Calculated properties

- La5Ge2Sb (space group I4/mcm): DFT-r2SCAN 4p-projected electron count per Ge site in the occupied bands 2.9, Ge 4p-band center vs. E$_F$ (occupied states) -1.70 eV, 5s-projected electron count per Sb site in the occupied bands 1.5, Sb 5s-band center vs. E$_F$ (occupied states) -9.31 eV, 5p-projected electron count per Sb site in the occupied bands 3.7, Sb 5p-band center vs. E$_F$ (occupied states) -2.60 eV
- La2Y3Ag3 (space group Immm): DFT-r2SCAN 4d-projected electron count per Ag site in the occupied bands 9.7, Ag 4d-band center vs. E$_F$ (occupied states) -5.18 eV
- TlMnSe2 (space group R-3m): DFT-r2SCAN 6s-projected electron count per Tl site in the occupied bands 1.8, Tl 6s-band center vs. E$_F$ (occupied states) -5.08 eV, 6p-projected electron count per Tl site in the occupied bands 1.1, 3d-projected electron count per Mn site in the occupied bands 5.3, Mn 3d-band center vs. E$_F$ (occupied states) -3.45 eV, 4p-projected electron count per Se site in the occupied bands 4.7
- Cu$_3$IrSc$_4$ (space group #166): DFT-r2SCAN 3d-projected electron count per Sc site in the occupied bands 1.9, Sc 3d-band center vs. E$_F$ (occupied states) -2.20 eV, 5d-projected electron count per Ir site in the occupied bands 8.1, Ir 5d-band center vs. E$_F$ (occupied states) -3.01 eV, 3d-projected electron count per Cu site in the occupied bands 9.7, Cu 3d-band center vs. E$_F$ (occupied states) -3.35 eV
- RbMnTc2O8 (space group P-3): DFT-r2SCAN 2p-projected electron count per O site in the occupied bands 4.8, O 2p-band center vs. E$_F$ (occupied states) -5.36 eV
- epsilon-gallium monotelluride: r2SCAN+rVV10 4s-projected electron count per Ga site in the occupied bands 1.2, band center ε_4s − E$_{VBM}$ of occupied Ga states -7.11 eV, 4p-projected electron count per Ga site in the occupied bands 1.9, 5s-projected electron count per Te site in the occupied bands 1.7, band center ε_5s − E$_{VBM}$ of occupied Te states -11.59 eV, 5p-projected electron count per Te site in the occupied bands 4.2
- Al$_2$Cu$_9$Ge (space group #123): DFT-r2SCAN 3d-projected electron count per Cu site in the occupied bands 9.7, Cu 3d-band center vs. E$_F$ (occupied states) -3.53 eV, 3p-projected electron count per Al site in the occupied bands 2.7, Al 3p-band center vs. E$_F$ (occupied states) -4.16 eV, 4s-projected electron count per Ge site in the occupied bands 1.6, Ge 4s-band center vs. E$_F$ (occupied states) -9.20 eV
- Ni$_3$RhSi$_4$Zr$_2$ (space group #115): DFT-r2SCAN 3p-projected electron count per Si site in the occupied bands 3.0, Si 3p-band center vs. E$_F$ (occupied states) -4.37 eV
- Ca2Pt6GeP (space group Pmmn): DFT-r2SCAN 5d-projected electron count per Pt site in the occupied bands 9.1, Pt 5d-band center vs. E$_F$ (occupied states) -3.37 eV, 4s-projected electron count per Ge site in the occupied bands 1.5, Ge 4s-band center vs. E$_F$ (occupied states) -9.70 eV, 4p-projected electron count per Ge site in the occupied bands 3.0, Ge 4p-band center vs. E$_F$ (occupied states) -4.13 eV
- Cl$_6$KPuU (space group #163): r2SCAN+U 3p-projected electron count per K site in the occupied bands 5.9, band center ε_3p − E$_{VBM}$ of occupied K states -15.61 eV, 6d-projected electron count per U site in the occupied bands 1.3, band center ε_6d − E$_{VBM}$ of occupied U states -6.02 eV, 5f-projected electron count per U site in the occupied bands 3.2, band center ε_5f − E$_{VBM}$ of occupied U states -1.42 eV
- BaFrSb (space group #62): r2SCAN+rVV10 5p-projected electron count per Ba site in the occupied bands 6.0, band center ε_5p − E$_{VBM}$ of occupied Ba states -13.41 eV, 5s-projected electron count per Sb site in the occupied bands 1.8, band center ε_5s − E$_{VBM}$ of occupied Sb states -7.29 eV, 5p-projected electron count per Sb site in the occupied bands 4.9, band center ε_5p − E$_{VBM}$ of occupied Sb states -0.54 eV
- CeRbSSe (space group #160): r2SCAN+rVV10 4p-projected electron count per Rb site in the occupied bands 6.0, band center ε_4p − E$_{VBM}$ of occupied Rb states -11.73 eV, 5d-projected electron count per Ce site in the occupied bands 1.7, 4f-projected electron count per Ce site in the occupied bands 1.2, band center ε_4f − E$_{VBM}$ of occupied Ce states -0.28 eV, 4p-projected electron count per Se site in the occupied bands 4.8
- C12H16ClN3O2S (space group P-1): r2SCAN+rVV10 2p-projected electron count per C site in the occupied bands 2.7, band center ε_2p − E$_{VBM}$ of occupied C states -5.10 eV, 1s-projected electron count per H site in the occupied bands 0.6, band center ε_1s − E$_{VBM}$ of occupied H states -5.71 eV, 2p-projected electron count per O site in the occupied bands 4.9, band center ε_2p − E$_{VBM}$ of occupied O states -3.75 eV
- orthorhombic CoHo5Sb2 (space group Pnma): r2SCAN+rVV10 5d-projected electron count per Ho site in the occupied bands 2.2, Ho 5d-band center vs. E$_F$ (occupied states) -1.96 eV, 3d-projected electron count per Co site in the occupied bands 7.9, Co 3d-band center vs. E$_F$ (occupied states) -1.69 eV, 5s-projected electron count per Sb site in the occupied bands 1.5, Sb 5s-band center vs. E$_F$ (occupied states) -9.94 eV
- Zr2TiNbO (space group P4/mmm): DFT-r2SCAN 2p-projected electron count per O site in the occupied bands 4.8, O 2p-band center vs. E$_F$ (occupied states) -7.39 eV
- B$_6$Co$_{12}$Sc (space group #166): DFT-r2SCAN 3d-projected electron count per Sc site in the occupied bands 1.7, Sc 3d-band center vs. E$_F$ (occupied states) -2.32 eV, 3d-projected electron count per Co site in the occupied bands 7.8, Co 3d-band center vs. E$_F$ (occupied states) -2.38 eV, 2p-projected electron count per B site in the occupied bands 2.7, B 2p-band center vs. E$_F$ (occupied states) -4.50 eV
- CaGaPd$_4$Sn$_2$ (space group #166): DFT-r2SCAN 4d-projected electron count per Pd site in the occupied bands 9.4, Pd 4d-band center vs. E$_F$ (occupied states) -3.38 eV, 4s-projected electron count per Ga site in the occupied bands 1.2, Ga 4s-band center vs. E$_F$ (occupied states) -7.32 eV, 4p-projected electron count per Ga site in the occupied bands 2.1, Ga 4p-band center vs. E$_F$ (occupied states) -4.30 eV
- Zr2VCo2 (space group Immm): DFT-r2SCAN 4d-projected electron count per Zr site in the occupied bands 3.1, Zr 4d-band center vs. E$_F$ (occupied states) -2.07 eV, 3d-projected electron count per V site in the occupied bands 4.0, V 3d-band center vs. E$_F$ (occupied states) -1.98 eV, 3d-projected electron count per Co site in the occupied bands 7.9, Co 3d-band center vs. E$_F$ (occupied states) -2.24 eV
- Ir$_2$ScSi$_2$ (space group #139): DFT-r2SCAN 3d-projected electron count per Sc site in the occupied bands 1.8, Sc 3d-band center vs. E$_F$ (occupied states) -2.46 eV, 5d-projected electron count per Ir site in the occupied bands 8.1, Ir 5d-band center vs. E$_F$ (occupied states) -3.91 eV, 3p-projected electron count per Si site in the occupied bands 2.9, Si 3p-band center vs. E$_F$ (occupied states) -4.84 eV
- C$_6$MoTi$_5$ (space group #12): DFT-r2SCAN 3d-projected electron count per Ti site in the occupied bands 2.7, 4d-projected electron count per Mo site in the occupied bands 4.8, 2p-projected electron count per C site in the occupied bands 3.3, C 2p-band center vs. E$_F$ (occupied states) -3.70 eV
- Tl6IBr3F2 (space group C2/m): r2SCAN+rVV10 6s-projected electron count per Tl site in the occupied bands 1.8, band center ε_6s − E$_{VBM}$ of occupied Tl states -3.88 eV, 6p-projected electron count per Tl site in the occupied bands 0.8, band center ε_6p − E$_{VBM}$ of occupied Tl states -3.02 eV, 5p-projected electron count per I site in the occupied bands 5.2, band center ε_5p − E$_{VBM}$ of occupied I states -1.28 eV
- InOsPbTh$_2$ (space group #11): DFT-r2SCAN 6p-projected electron count per Pb site in the occupied bands 2.5, Pb 6p-band center vs. E$_F$ (occupied states) -2.24 eV
- ErFe4Al9Si6 (space group P42/nmc): DFT-r2SCAN 5d-projected electron count per Er site in the occupied bands 2.5, Er 5d-band center vs. E$_F$ (occupied states) -3.30 eV, 3d-projected electron count per Fe site in the occupied bands 7.2, Fe 3d-band center vs. E$_F$ (occupied states) -1.75 eV, 3p-projected electron count per Al site in the occupied bands 2.1, Al 3p-band center vs. E$_F$ (occupied states) -4.42 eV
- Ag$_2$GaGeLa (space group #129): DFT-r2SCAN 4p-projected electron count per Ge site in the occupied bands 3.2, Ge 4p-band center vs. E$_F$ (occupied states) -2.50 eV